DFT results

CsCl-type LaIn in Pm-3m by HSE06 => ΔHf -0.64 eV per atom
monoclinic Cs2AcLaSe2S2 in P2/m, #10 by HSE06 => calculated bandgap 3.12 eV
HfS in I41md by r2SCAN => E(VB) − E(VB−1) 1.86 eV
La7Rh3 in P63mc by r2SCAN => Drude plasma frequency in the a direction 1.7 eV, c-axis plasma frequency 2.2 eV
Zr6ZnIn in P4/mmm by r2SCAN => ωp 3.51 eV, square root of the mean-square Fermi velocity 3.32 ×10⁵ m/s, λ × ρ0 14.1 ×10⁻¹⁶ Ω m², smallest principal plasma frequency 3.50 eV, largest principal plasma frequency 3.52 eV, resistivity–mean free path product along the best axis 13.9 ×10⁻¹⁶ Ω m²
HfPdHg2 in P4/mmm by AM05 (remark: doubtful) => ⟨vF⟩ 4.350 10⁵ m/s
monoclinic K2Y2TiS6 in C2/m, #12 by r2SCAN+rVV10 shifted to the HSE06 gap => refractive index n for 589 nm light polarised normal to (001) 2.34, refractive index for 589 nm light polarised parallel to the a-axis 2.71, refractive index along the b axis at 589 nm 2.74
HfPt6Sn in R-3m by r2SCAN => cell volume per atom 16.2 A^3/atom